Computed values

Crystal  Space group  Case  Method  Remark  Result  expt.
Y2ScRu  Pnma  -  r²SCAN  -  optical dielectric constant (real part, 633 nm) 3.1; Im(ε) at 633 nm 20  -
CuGa8(BF4)7F4  P1  -  r²SCAN  -  bulk modulus 8 GPa  -
1T-VSe2  P-3m1  -  LDA  -  density of states within about 0.2 eV of the Fermi energy 0.867 states/eV per atom; ⟨vF⟩ 2.685 10⁵ m/s; degree of spin polarisation around EF 0.08 %; largest on-site spin moment 0.168 μ_B  -
TiPd8Cu2  C2/m  -  r²SCAN  -  bulk resistivity times mean free path along the axis where the product is largest 21.9 ×10⁻¹⁶ Ω m²  -
Ba2SrAlO  P4/mmm  -  r2SCAN+rVV10  -  Sr quadrupolar coupling magnitude 96.7 MHz; highest Sr NQR frequency 16.1 MHz; zz component of the Al electric-field-gradient tensor in its principal axis system 2.63 ×10²¹ V/m²; EFG asymmetry (Al) 0.00; Al quadrupolar coupling magnitude 9.32 MHz; highest Al NQR frequency 2.79 MHz  -
SrRuCoO6  P-31m  -  MACE-MPA-0 (machine-learned potential)  -  V/N 13.5 Å³ per atom  -
Ba2ZnS3  Pnma  (013) facet, Zn-terminated, with Ba beneath, from the bulk band edges  HSE06  -  E_vac − E_VBM 4.82 eV  -
RbUTeSe  R3m  -  HSE06  -  calculated minimum direct band gap 1.08 eV  -
RhPd2Cu  P4/mmm  -  r²SCAN  -  slope of ln(magnetic moment) vs. ln(volume) 0.91; incompressibility K 192 GPa  -
PtAs2  Pnnm  -  r²SCAN  -  calculated energy band gap 0.00 eV  PtAs2 (Pa-3): band gap = 0.55 eV
CaPt2O6  P-31m  -  r²SCAN  -  imaginary dielectric function ε2 (interband only) at 0.5 eV 13; imaginary dielectric function ε2 (interband only) at 0.75 eV 15; imaginary dielectric function ε2 (interband only) at 1 eV 4.1; imaginary dielectric function ε2 (interband only) at 1.25 eV 0.24; imaginary dielectric function ε2 (interband only) at 1.5 eV 0.77; imaginary dielectric function ε2 (interband only) at 2 eV 0.83  -
zinc metavanadate (ZnV2O6)  Pbcn  -  r²SCAN  -  formation energy -2.32 eV/atom  -
C2H12Cl4N6Zn  P-1  -  HSE06  -  calculated energy band gap 6.34 eV  -
Ba2Au4Sn3Ge  P-4m2  -  r²SCAN  -  Drude plasma frequency 4.38 eV; rms Fermi velocity ⟨v_F²⟩^(1/2) 6.68 ×10⁵ m/s; ρ0λ product 18.2 ×10⁻¹⁶ Ω m²; lowest Drude plasma frequency 2.94 eV; ωp,max 4.95 eV; resistivity scaling figure of merit ρλ for the best axis 14.1 ×10⁻¹⁶ Ω m²  -
AgTa2F12  P-1  -  r2SCAN+rVV10  -  stiffness matrix element C44 11.7 GPa; stiffness matrix element C55 17.8 GPa; stiffness matrix element C66 4.8 GPa; stiffness matrix element C14 -2.7 GPa; stiffness matrix element C15 -3.3 GPa; stiffness matrix element C16 0.4 GPa  -
CaSnS2  P4/nmm  lead on the tin site (Pb_Sn), sublattice concentration 1/8  DSH  -  calculated width of the largest electronic gap close to EF 0.830 eV; calculated energy separation between the highest filled and lowest empty states 0.830 eV  -
LuCoC2  Amm2  +0.75% shear strain between [001] and [010]  HSE12  doubtful: the differences between the cells may be largely numerical noise or rounding; without LO-TO splitting  highest Γ-point phonon frequency 1397 1/cm  -
Sr3P2S8  R-3c  -  r2SCAN and r2SCAN+rVV10  -  highest polar LO phonon frequency 587 1/cm  -
Au2SiS3  Pnnm  -  r2SCAN+rVV10  -  average Au Bader charge 0.17 e; average Si Bader charge 2.65 e; average S Bader charge -1.00 e  -
mercury tetraborate (HgB4O7)  Pmn21  -  r²SCAN  -  largest linear electro-optic coefficient 4.92 pm/V; (n³r)_max 39.5 pm/V; largest electro-optic n³r normalised to the permittivity along the field 2.97 pm/V  -
Th2Se5  Pbcn  self-trapped hole (STH)  r²SCAN  no self-trapped carrier was found  E_trap 0.00 eV  -
Mg2PtCu3  R-3m  -  r²SCAN  -  stiffness matrix element C11 198 GPa; stiffness matrix element C12 82.7 GPa; stiffness matrix element C13 80.4 GPa; stiffness matrix element C33 234 GPa; stiffness matrix element C44 54.2 GPa; stiffness matrix element C14 15.7 GPa  -
Re2OsC  P-6m2  -  r²SCAN  -  TDDFT reflectance at 58.4 nm 42.1 %; TDDFT reflectance at 30.4 nm 0.99 %; TD-DFT optical penetration depth δp at λ = 58.4 nm 4.0 nm; TD-DFT optical penetration depth δp at λ = 30.4 nm 26.5 nm  -
L12 AuAg3  -  -  r²SCAN  -  density of states within about 0.4 eV of the Fermi energy 0.258 states/eV per atom  -